When cubic Ti6PdSn in Pm-3 is calculated with r²SCAN+SOC, the volume is 16.9 Å³/atom.